{"compound": "tetragonal BiOI", "space_group": "P4/nmm", "method": "r2SCAN+rVV10", "vibrational entropy (50 K) [J/(mol K)]": 21.0, "vibrational entropy (100 K) [J/(mol K)]": 49.2, "vibrational entropy (200 K) [J/(mol K)]": 87.9, "vibrational entropy (298 K) [J/(mol K)]": 114.3, "vibrational entropy (600 K) [J/(mol K)]": 164.4, "vibrational entropy (1000 K) [J/(mol K)]": 201.9}